r2SCAN+rVV10 predicts that trigonal LiTlTcBr6 in #163 has a formation enthalpy of -0.9 eV/atom.
r2SCAN predicts that rhombohedral ScZrP2 in #166 has a formation enthalpy of -1.6 eV/atom.
LDA predicts that trigonal HfTiVSe6 in #156 (remark: doubtful: it includes the strain energy of another functional's geometry) has a formation enthalpy of -1.0 eV/atom.
r2SCAN+rVV10 predicts that tetragonal Cs2PuI2Cl4 in #139 has a formation enthalpy of -2.0 eV/atom.
r2SCAN gives tetragonal Pd3AgGa2 in #123 a formation enthalpy of -0.5 eV/atom.
r2SCAN gives rhombohedral ordered Mg0.8Hg0.2S in #160 a formation enthalpy of -1.4 eV/atom.
r2SCAN+rVV10 predicts that monoclinic Ba2Bi2O2Te3 in #12 has a formation enthalpy of -1.6 eV/atom.
r2SCAN+rVV10 gives triclinic Cd3Pd(H2PO3)8·4H2O in #1 a formation enthalpy of -1.4 eV/atom.